First-principles data

At the DFT (r2SCAN) level, triclinic Rb$_3$GaF$_6$ (P-1, triclinic) shows a hole mass (at 12° from [101]) of 12 m_e, a hole mass (at 13° from [11−1]) of 18 m_e and a hole mass (at 14° from [1−10]) of 32 m_e. According to DFT (r2SCAN), hexagonal CaZn$_2$Ga$_3$ (P6/mmm, hexagonal) has a plasma frequency of 7.58 eV, a rms Fermi velocity of 11.5 ×10⁵ m/s, a resistivity times mean free path of 10.2 ×10⁻¹⁶ Ω m², a lowest plasma frequency of 7.57 eV, a highest plasma frequency of 7.59 eV and a resistivity times mean free path along best axis of 10.2 ×10⁻¹⁶ Ω m². According to HSE06+SOC, electron transport in cubic ReTeS (F-43m, cubic) has a highest power factor over relaxation time (300 K) of 6.6 ×10¹⁰ W/(m K² s), a highest power factor over relaxation time (600 K) of 15 ×10¹⁰ W/(m K² s) and a highest power factor over relaxation time (900 K) of 23 ×10¹⁰ W/(m K² s). According to DFT (r2SCAN), CsPmMo2O8 (P-3m1) has a hole mass (in the ab plane) of 5.2 m_e and a hole mass (along c) of 5.3 m_e.